DFT results

r2SCAN meta-GGA gives silver gold indium antimonide (Ag$_2$Au$_6$InSb) (C2) a cell volume (Z = 2) of 373.4 Å³.
DFT-LDA gives dichromium nitride (I4$_1$/amd) a volume of the unit cell of 108.5 Å³ and a number of atoms in the cell of 12.
PET-OMAD-S (machine-learned potential) predicts that Ge4P5N3 (R3) has a unit cell volume (hexagonal axes) of 504.0 Å³ and a number of atoms in the cell of 36.
r2SCAN meta-GGA predicts that scandium zirconium nitride (ScZr$_2$N$_3$) (P$\bar{3}$m1) has a conventional cell volume (6 atoms) of 70.98 Å³.